Simulation summary

We ran DFT-PBEsol on InYAl2N4 (space group P3m1) and found that its static dielectric constant is 11.8.

We ran r2SCAN+D3(BJ)-ATM on Fr2LuAgBr6 (space group Fm-3m) and found that its static dielectric constant is 8.5.

When Rb2LiGaF6 (space group Fm-3m) is calculated with N12, the static dielectric constant is 9.8.

We ran r2SCAN+rVV10 and HSE06 on C4H7CuNO5 (space group P21/c) and found that its static dielectric constant is 3.9.

We ran r2SCAN0 on RTA (RbTiO(AsO4)) and found that its static dielectric constant is 15.6.

When La3AuSnS7 (space group P63) is calculated with DFT-r2SCAN, the static dielectric constant is 16.7.

We ran DFT-r2SCAN on Cs3RbPd2Te4 (space group C2) (at 1 GPa) (remark: doubtful) and found that its static dielectric constant is 9.3.

When orthorhombic LaRhO3 is calculated with r2SCANh, the static dielectric constant is 18.3.